First-principles data

- K4HgP2 (space group R-3m), -0.5% biaxial strain in the (11-20) plane: PBEsol strain energy 0.250 meV per atom, average in-plane stress (tensile positive) -0.208 GPa